{"compound": "Gd2MoO6", "space_group": "No. 121", "method": "PBEsol+SOC", "remark": "other calculations of this phase find no net moment", "total spin moment per formula unit [μB]": 13.91}